Calculations on Cu3Be2Zn [P4/mmm, No. 123] with DFT-r2SCAN yield a magnetic moment of 0.00 μB/formula unit.
With r2SCAN+rVV10, we obtain for SrSnGeSe4 [Cc] a magnetic moment of 0.00 μB/formula unit.
With DFT-r2SCAN, we obtain for ZrMoSi [Pnma, No. 62] a magnetic moment of 0.00 μB/formula unit.
With r2SCAN+rVV10, we obtain for BiCuTiO4 [Pc, No. 7] a magnetic moment of 0.00 μB/formula unit.
With optB88-vdW, we obtain for Ti2Nb2Mo2CoCu [P-4m2] (remark: doubtful: the smearing may have much effect on the result) a magnetic moment of 0.00 μB/formula unit.
Calculations on Zn2TeSe [R3m, No. 160] with DFT-r2SCAN yield a magnetic moment of 0.00 μB/formula unit.
Calculations on Li3GaH6 [R-3, No. 148] with DFT-r2SCAN yield a magnetic moment of 0.00 μB/formula unit.
With DFT-r2SCAN, we obtain for Na3Li2Fe3Zr4O15 [P-62m, No. 189] a magnetic moment of 0.00 μB/formula unit.
With r2SCAN+U, we obtain for RbCdVF6 [Imma, No. 74] a magnetic moment of 0.00 μB/formula unit.
Calculations on CuAl2O4 [Cm, No. 8] with DFT-r2SCAN yield a magnetic moment of 1.00 μB/formula unit.
Calculations on Zr2Fe3Si [P63/mmc, No. 194] with DFT-r2SCAN yield a magnetic moment of 4.40 μB/formula unit.
With HISS, we obtain for IrCo3Ni2 [P3m1] (remark: doubtful: the run may have ended in a false, metastable or unconverged electronic or spin state; another spin order may be lower) a magnetic moment of 8.25 μB/formula unit.